Calculated properties

Compound & Space group & Case & experiment & Theory & Result \\
\hline
orthorhombic Tm2PtGe6 & Amm2 & - & - & r²SCAN & density ρ 9.14 g/cc; E_hull (compound itself excluded from the hull) 95 meV atom⁻¹; total density of states (TDOS) at EF 0.23 per eV per atom \\
HfPtSn & F-43m & - & - & r²SCAN & density ρ 12.84 g/cc; E_hull (compound itself excluded from the hull) -227 meV atom⁻¹ \\
rhombohedral K2CaY2Se5 & R3m & - & - & r²SCAN+rVV10 & density ρ 4.06 g/cc; E_hull (compound itself excluded from the hull) 45 meV atom⁻¹; cohesive energy 4.70 eV per atom \\
monoclinic WOBrCl & C2/m & - & - & r²SCAN+rVV10 & density ρ 6.52 g/cc; E_hull (compound itself excluded from the hull) 0 meV atom⁻¹; cohesive energy 4.86 eV per atom; total density of states (TDOS) at EF 0.26 per eV per atom \\
rhombohedral ScAl3O3N2 & R3m & - & - & r²SCAN & density ρ 3.58 g/cc; cohesive energy 6.32 eV per atom \\
tetragonal Cd2GeSiP4 & I-4 & - & - & r²SCAN & density ρ 4.27 g/cc; E_hull (compound itself excluded from the hull) 0 meV atom⁻¹; cohesive energy 3.26 eV per atom \\
cubic Ti2TaAl & Fm-3m & - & - & PBE & density ρ 7.48 g/cc; E_hull (compound itself excluded from the hull) 75 meV atom⁻¹; cohesive energy 5.71 eV per atom; total density of states (TDOS) at EF 1.02 per eV per atom \\
monoclinic Ca5Si2N6 & C2/m & - & - & r²SCAN & density ρ 3.06 g/cc; E_hull (compound itself excluded from the hull) 18 meV atom⁻¹; cohesive energy 5.06 eV per atom \\
CsMnCl4 & P4/mbm & - & - & r²SCAN+U & density ρ 2.94 g/cc; E_hull (compound itself excluded from the hull) 74 meV atom⁻¹ \\
antiperovskite Ni3InC & - & no spin & - & r²SCAN & density ρ 8.90 g/cc; cohesive energy 4.84 eV per atom; total density of states (TDOS) at EF 0.42 per eV per atom \\
tetragonal SrAu2Ge2 & I4/mmm & - & density = 9.89 g/cm³ (ThCr2Si2 type, X-ray density, X-ray diffraction) & r²SCAN & density ρ 9.70 g/cc; E_hull (compound itself excluded from the hull) -7 meV atom⁻¹; cohesive energy 3.79 eV per atom; total density of states (TDOS) at EF 0.30 per eV per atom \\
cubic CsRbTc2I6 & Fm-3m & - & - & r²SCAN+rVV10 & density ρ 4.91 g/cc; E_hull (compound itself excluded from the hull) 253 meV atom⁻¹; cohesive energy 2.98 eV per atom \\
HfZrN2Se & P-3m1 & - & - & r²SCAN & density ρ 8.27 g/cc; E_hull (compound itself excluded from the hull) 1 meV atom⁻¹; cohesive energy 6.72 eV per atom \\
orthorhombic VNi4Si & Pmn21 & - & - & r²SCAN & density ρ 7.98 g/cc; cohesive energy 4.99 eV per atom; total density of states (TDOS) at EF 0.728 per eV per atom \\
rocksalt ThN & Fm-3m & - & density = 11.909 g/cm³ (NaCl-type, 298 K, X-ray density) & r²SCANh & density ρ 11.89 g/cc \\
HfRhSn & P-62c & - & - & r²SCAN & density ρ 11.88 g/cc; cohesive energy 5.79 eV per atom; total density of states (TDOS) at EF 0.38 per eV per atom \\
monoclinic MnFeO3 & C2/m & - & MnFeO3 (bixbyite, Ia-3): density = 5.032 g/cm³ (X-ray) & r²SCAN+U & density ρ 4.66 g/cc; E_hull (compound itself excluded from the hull) 55 meV atom⁻¹ \\
orthorhombic ErNiSi2 & Cmcm & - & - & r²SCAN+rVV10 & density ρ 7.50 g/cc; E_hull (compound itself excluded from the hull) -28 meV atom⁻¹; total density of states (TDOS) at EF 0.33 per eV per atom \\
argutite (GeO2) & - & no spin & GeO2 (rutile, P42/mnm): cohesive energy = 340.9 kcal/mol; GeO2 (α, tetragonal, P42/mnm): density = 6.239 g/cm³ (293 K) & r²SCAN & density ρ 6.22 g/cc; cohesive energy 5.00 eV per atom \\
WC-type MoC & - & - & density = 8.65 g/cm³ (γ, hexagonal), a = 2.9 Å (γ, hexagonal) & PBEsol & density ρ 8.810 g/cc; nearest-neighbor distance averaged over all atoms 2.182 Å; lattice parameter a 2.892 Å; lattice parameter c 2.809 Å; Mo-site bond length averaged over the 6 nearest neighbours 2.182 Å \\
monoclinic Na2Mn(SO4)F2 & C2/c & - & - & r²SCAN & density ρ 3.17 g/cc; E_hull (compound itself excluded from the hull) 22 meV atom⁻¹; cohesive energy 4.37 eV per atom \\
LuUF8 & P-42m & - & - & r²SCAN+U & density ρ 7.47 g/cc \\
orthorhombic Tl2TiO3 & Cmcm & - & - & r²SCAN+rVV10 & density ρ 8.39 g/cc; cohesive energy 5.06 eV per atom \\
monoclinic Fr2CeI4Br2 & C2/m & - & - & r²SCAN+rVV10 & density ρ 5.32 g/cc; E_hull (compound itself excluded from the hull) 14 meV atom⁻¹ \\